Simulation summary

Q: What does r²SCAN+U give for triclinic LiCo₆O₇ (space group #1)?
A: The magnetic moment per atom is 0.07 μ_B/atom.

Task: estimate the GGA-PBE result for Rb2Te (space group P4/nmm).
Answer: calculated density 3.38 g/cm3, energy above the convex hull of competing phases 54 meV/atom and atomisation energy per atom 2.28 eV/atom
Measurements on Rb2Te (phase not stated) find a density of 3.62 g/cm³ (pycnometric).

Task: estimate the r²SCAN+rVV10 result for trigonal K₂PdC₂ (space group #164).
Answer: shear modulus 17 GPa and Young's modulus of elasticity 44 GPa

Task: estimate the PBEsol, from the optical spectrum result for orthorhombic Li₂Sb (space group #59) (wavelength: 555, thickness: 10).
Answer: Drude plasma energy ħω_p 5.27 eV

Task: estimate the LDA result for a two-dimensional crystal of rhombohedral Sb₂SSeTe (space group #160) (N = 2 layers).
Answer: energy of cleavage 0.47 J m⁻²

Task: estimate the PBEsol against the same mixture result for Cu3MoO6 (space group P1) (compare: mixture).
Answer: PBEsol decomposition energy ΔE_decomp (compound minus competing-phase mixture) 95 meV/atom

Task: estimate the GGA-PBE result for monoclinic YScAlInN₄ (space group #6) (2/2 SL).
Answer: heat of formation -0.99 eV/atom

Task: estimate the LDA result for hexagonal VNb₃N₄ (space group #187) (remark: doubtful: it includes the strain energy of another functional's geometry).
Answer: heat of formation -1.53 eV/atom